{"formula": "LaCu3Pd4O12", "sg": "Im-3, no. 204", "xc": "DFT (r2SCAN)", "shear modulus μ [GPa]": 60.6, "Young's modulus E [GPa]": 166, "Poisson ratio": 0.37, "volumetric mass density [g cm⁻³]": 7.35, "bulk modulus of elasticity [GPa]": 208, "AU": 0.02}
{"formula": "Fe3PdSb8", "sg": "P2/m, no. 10", "xc": "DFT (r2SCAN)", "shear modulus μ [GPa]": 57.2, "Young's modulus E [GPa]": 140, "Poisson ratio": 0.22, "volumetric mass density [g cm⁻³]": 8.07, "bulk modulus of elasticity [GPa]": 77.7, "AU": 1.6}
{"formula": "Rb2AuI", "sg": "R-3m, no. 166", "xc": "r²SCAN+rVV10", "Rb 4p electron count per atom (filled states)": 6.0, "occupied Rb 4p band center relative to the valence band maximum [eV]": -9.76, "Au 5d electron count per atom (filled states)": 10, "occupied Au 5d band center relative to the valence band maximum [eV]": -1.01, "I 5p electron count per atom (filled states)": 5.7, "occupied I 5p band center relative to the valence band maximum [eV]": -0.86}
{"formula": "Mg4LaAl3", "sg": "P4/mmm, no. 123", "case": "-3% biaxial strain parallel to (100)", "xc": "TM", "volume [Å³ per atom]": 22.5}
{"formula": "B8 BaO", "case": "-2.4% [1-100] uniaxial strain", "xc": "PET-OMat-S (machine-learned potential)", "lowest optical-branch frequency at the BZ center (negative for an imaginary mode) [cm^-1]": 78.29}
{"formula": "K2MnTe2", "sg": "Ibam", "xc": "r²SCAN+rVV10", "magnetization M [μB/atom]": 0.00}
{"formula": "hexagonal MgTe (11-20)/orthorhombic SrV2O6 (101)", "xc": "r²SCAN+rVV10", "work of separation [J/m²]": 0.67, "shortest interfacial contact distance [Å]": 2.00, "dipole-induced potential shift at the interface [eV]": 1.91}
{"formula": "KCdCl3", "sg": "Pnma", "case": "at 300 K", "xc": "r²SCAN+rVV10", "phononic part of the thermal conductivity [W/mK]": 0.90, "lattice thermal conductivity κ_pure of isotopically pure material [W/mK]": 0.91, "lattice thermal conductivity κL for 100 nm grains [W/mK]": 0.80, "phonon thermal diffusivity [mm²/s]": 0.57, "volumetric heat capacity at constant volume [MJ/(m³ K)]": 1.59, "heat-capacity-weighted anharmonic phonon linewidth as a percentage of frequency": 5.6}
{"formula": "Mn3Ni3As2P", "sg": "P-62m, no. 189", "xc": "r²SCAN + SOC", "nickel orbital moment m_orb for S ∥ a [Bohr magnetons]": 0.008}
{"formula": "a-O-Al-Si (25 at.% Al and 12.5 at.% Si, balance O)", "case": "K interstitial", "xc": "hybrid DFT (HSE06)", "remark": "this method failed its lab check; a learned potential made the glass; HSE06 spreads holes too much in silica; the carrier often lies away from the defect", "standard deviation over sites of the +1/0 transition level above the valence band edge [eV]": 0.07}
{"formula": "KTaSb2O6", "sg": "Pa-3, no. 205", "xc": "r²SCAN+U", "shear modulus μ [GPa]": 37, "Young's modulus E [GPa]": 95}
{"formula": "Al0.4375Ga0.5625As0.625Sb0.375/In0.625Al0.375As interface, pseudomorphic on InP(001)", "xc": "HSE06 + SOC", "Ec(In0.625Al0.375As) - Ec(Al0.4375Ga0.5625As0.625Sb0.375) [eV]": -0.462, "Ev(Al0.4375Ga0.5625As0.625Sb0.375) - Ev(In0.625Al0.375As) [eV]": 0.338, "calculated bandgap of Al0.4375Ga0.5625As0.625Sb0.375 [eV]": 1.27, "calculated bandgap of In0.625Al0.375As [eV]": 1.15}
{"formula": "Cs2PuCl6", "sg": "P-3m1, no. 164", "xc": "r²SCAN+U", "Cs 5p electron count per atom (filled states)": 6.0, "occupied Cs 5p band center relative to the valence band maximum [eV]": -6.18, "Pu 6d electron count per atom (filled states)": 2.3, "Pu 5f electron count per atom (filled states)": 4.8, "occupied Pu 5f band center relative to the valence band maximum [eV]": -1.54, "Cl 3p electron count per atom (filled states)": 5.4}
{"formula": "grossite CaAl4O7 (100)/hexagonal SrAgP (10-12)", "xc": "r²SCAN+rVV10", "work of separation [J/m²]": 0.92, "shortest interfacial contact distance [Å]": 2.39, "dipole-induced potential shift at the interface [eV]": -0.70}
{"formula": "Bi4Ge3O12", "sg": "I-43d", "case": "interstitial Ge", "xc": "r²SCAN with HSE06 band edges", "number of unpaired electrons in the +4 charge state": 0.00, "number of unpaired electrons in the +2 charge state": 0.00, "number of unpaired electrons in the 0 charge state": 0.00, "number of unpaired electrons in the -2 charge state": 0.00, "number of unpaired electrons in the -3 charge state": 1, "number of unpaired electrons in the -4 charge state": 0.00}
{"formula": "KZn2(BO3)Cl2", "sg": "R32", "xc": "DFT (r2SCAN)", "effective e33 along the optimum direction [C/m2]": 0.13, "maximum longitudinal piezoelectric coefficient d33* [pC/N]": 2.5, "maximum shear piezoelectric charge constant [pC/N]": 6.6, "hydrostatic d coefficient magnitude [pC/N]": 0.0, "maximum longitudinal piezoelectric voltage coefficient [mV m/N]": 60.7, "maximum piezoelectric coupling k² for the thickness mode [%]": 0.4}
{"formula": "VPt on F-terminated diamond(001)", "xc": "r²SCAN with HSE06 band edges", "remark": "this method failed its lab check", "φBn [eV]": 1.71, "φBp [eV]": 3.59}
{"formula": "La3Cu2Zn3", "sg": "Cmcm, no. 63", "xc": "DFT (r2SCAN)", "C11 [GPa]": 102, "C12 [GPa]": 38.1, "C13 [GPa]": 39.6, "C22 [GPa]": 64.8, "C23 [GPa]": 39.9, "C33 [GPa]": 75.9}
{"formula": "TiNbRu3Al", "sg": "Amm2, no. 38", "xc": "DFT-PBEsol", "lowest optical-branch frequency at the BZ center (negative for an imaginary mode) [cm^-1]": 133.1, "electron-phonon coupling parameter": 0.143, "electronic mean free path ℓ at 300 K [nm]": 26.60}
{"formula": "EuRhF6", "sg": "P-1", "xc": "DFT (r2SCAN)", "hole eff. mass (2° from c) [m₀]": 3.1, "hole effective mass mh* at 6° to the [1−10] axis [m₀]": 5.5, "hole effective mass mh* at 13° to the [11−1] axis [m₀]": 12}
{"formula": "Ti2InSi", "sg": "P4/mmm, no. 123", "xc": "DFT-PBEsol", "remark": "without LO-TO splitting", "ω_max(Γ) [cm^-1]": 370}
{"formula": "MgIr6Ga5", "sg": "Cmmm", "xc": "DFT (r2SCAN)", "unscreened Drude plasma energy [eV]": 4.80, "lowest of the three principal unscreened plasma energies [eV]": 4.68, "lowest volume plasmon energy Ep [eV]": 19.85, "solar energy absorption of an opaque layer [%]": 48, "light transmittance τv of a 10 nm layer [%]": 28, "width of the hyperbolic region [eV]": 0.00}
{"formula": "BiPd2Te3", "sg": "P-3m1, no. 164", "xc": "hybrid DFT (HSE06)", "calculated E_gap [eV]": 0.00}
{"formula": "RuRhPtAl3", "sg": "Amm2", "case": "(010) surface, 6.2 Å film", "xc": "mBEEF", "remark": "doubtful: it includes the strain energy of another functional's geometry", "surface energy [J/m²]": 2.26}
{"formula": "InAl6N7", "sg": "R3m, no. 160", "case": "+0.5% [0001] uniaxial strain", "xc": "DFT-PBEsol", "lowest optical-branch frequency at the BZ center (negative for an imaginary mode) [cm^-1]": 66.10, "average ε∞": 5.130, "zero-frequency electronic refractive index (directional average)": 2.265}
{"formula": "La4GeAs2Se", "sg": "P2/m, no. 10", "xc": "r²SCAN+rVV10", "real part ε1 of the complex permittivity for 633 nm light": 5.8, "imaginary part of the dielectric function at 633 nm": 7.9}
{"formula": "Li5PS4Cl2", "sg": "Amm2, no. 38", "xc": "r²SCAN + SOC", "bandgap (r2SCAN, SOC included) [eV]": 3.12}
{"formula": "Ti2TcFe", "sg": "Fm-3m, no. 225", "xc": "r²SCAN+DMFT at 600 K with a fixed double counting", "magnetic-ion character at the poorer band edge in DMFT, set to 0 if gapless or if a wide band determines the gap [%]": 0.00}
{"formula": "K3PaTi2Te6", "sg": "C2/m, no. 12", "xc": "r²SCAN+rVV10", "magnetization M [μB/atom]": 0.33}
{"formula": "PbAlIO6", "sg": "P312, no. 149", "case": "600 K", "xc": "DFT (r2SCAN)", "median vg (heat carriers, lowest-κ direction) [km s⁻¹]": 1.8, "median lifetime of phonons carrying heat along the worst-conducting direction [ps]": 5.7}
{"formula": "Sr2Cu2ZnO2S2", "sg": "I4/mmm", "xc": "DFT (r2SCAN)", "energy above the convex hull [meV/atom]": 76, "cohesive energy [eV/atom]": 4.37, "volumetric mass density [g cm⁻³]": 5.44}
{"formula": "thortveitite-type Y2Si2O7", "case": "Ni at the Y position", "xc": "r²SCAN with HSE06 band edges", "number of unpaired electrons in the +1 charge state": 0.00, "number of unpaired electrons in the 0 charge state": 3, "number of unpaired electrons in the -1 charge state": 2, "number of unpaired electrons in the -2 charge state": 1, "number of unpaired electrons in the -3 charge state": 0.00}